DFT results

At the DFT-PBEsol level, Na3As-type sodium antimonide shows a unit cell volume of 230.7 Å³, a number of atoms in the cell of 8 and a volume per atom of 28.83 Å³. At the DFT-PBEsol level, AgCu₂ [#63] shows a conventional cell volume (12 atoms) of 158.3 Å³. According to DFT-r2SCAN, IrO2F2 [Fdd2] has a unit cell volume of 472.4 Å³ and a number of atoms in the cell of 40. According to PET-MAD-S 1.6 (machine-learned potential), MoRh₉ [#187] has a volume of the conventional unit cell (Z = 1) of 139.7 Å³. According to DFT-PBE, ZrVCN [P4/mmm] (remark: doubtful) has a cell volume V of 44.31 Å³ and a number of atoms in the cell of 4. According to PW91, titanium orthosilicate [#65] has a conventional cell volume of 112.1 Å³ and a number of formula units Z of 2. At the r2SCAN+U level, KMnPaO5 [C2/c] shows a volume of the unit cell (32 atoms) of 523.5 Å³. At the r2SCAN+rVV10 level, MoN₄Si₂ [#160] shows a volume of the conventional unit cell (hexagonal axes) of 215.7 Å³ and a number of atoms in the cell of 21. At the DFT-r2SCAN level, Hg₃Y [#194] shows a unit cell volume of 187.0 Å³, a number of atoms in the cell of 8 and a volume per atom of 23.37 Å³. According to PET-OMAD-S (machine-learned potential), GeSn₅ [#156] has a cell volume (6 atoms) of 196.2 Å³. At the DFT-r2SCAN level, V2RhNi [P4/mmm] shows a unit cell volume of 50.37 Å³ and a number of formula units Z of 1. At the SevenNet-0 (machine-learned potential) level, RuCuAl4 [P4/nmm] shows a unit-cell volume (Z = 2) of 201.5 Å³. At the DFT-r2SCAN level, Ga₃Ir₄Si [#229] shows a unit cell volume (16 atoms) of 219.2 Å³. At the PET-MAD-S 1.6 (machine-learned potential) level, Au4LiPd2 [Immm] shows a volume of the conventional unit cell of 227.8 Å³ and a number of atoms in the cell of 14. According to AM05, O₆Sr₂TaTl [#225] has a unit-cell volume of 574.1 Å³ and a number of atoms in the cell of 40. At the rev-vdW-DF2 level, AlC₂TaTi₂ [#186] shows a volume of the conventional unit cell (12 atoms) of 153.4 Å³.